Compound  Space group  Method  Result
GaAsCl8  F-43m, no. 216  r2SCAN+D4  cell volume (40 atoms) 1165 Å³
VZn3  Pm-3m, no. 221  PBEsol  unit cell volume (4 atoms) 53.37 Å³
praseodymium oxysulphide  P-3m1, no. 164  r2SCAN+rVV10  cell volume V 95.15 Å³; number of formula units Z 1
Li7Ni2N3  P6/mmm, no. 191  r2SCAN  unit-cell volume 129.2 Å³; number of formula units Z 1
cubic Sr2Si  Fm-3m  PET-OMAD-S (machine-learned potential)  volume of the conventional unit cell (12 atoms) 426.2 Å³
Rb2HfI6  R-3  rVV10  volume of the conventional unit cell (hexagonal axes) 1131 Å³; number of formula units Z 3; volume per atom 41.89 Å³
VMoO5  I4mm  PBEsol  cell volume 227.7 Å³; number of formula units Z 2
C2BiO3  C2/m  MACE-MPA-0+D3(BJ) (machine-learned potential)  unit cell volume 348.8 Å³; number of formula units Z 4
Cu2SiSe3  Cc  HSE06  unit cell volume 504.0 Å³; number of atoms in the cell 24
BaMgO2  P4/nmm  LDA  unit cell volume 116.4 Å³; number of atoms in the cell 8
Fe6Al2N  P4/mmm, no. 123  PBEsol  volume of the unit cell (Z = 1) 96.10 Å³
RbAuO2  Cmcm  PBEsol  cell volume 343.0 Å³; number of atoms in the cell 16
mullite-type Bi2Fe4O9  -  B3LYP  cell volume 424.5 Å³; number of formula units Z 2; volume per atom 14.15 Å³
Hg3Ti6N4  P6_3/mmc, no. 194  PBEsol  unit cell volume (Z = 2) 337.5 Å³; volume per atom 12.98 Å³
strontium scandate  Pnma, no. 62  HSE12s  cell volume 344.3 Å³; number of atoms in the cell 28
KDySiS4  P21  r2SCAN  volume of the conventional unit cell (Z = 2) 346.5 Å³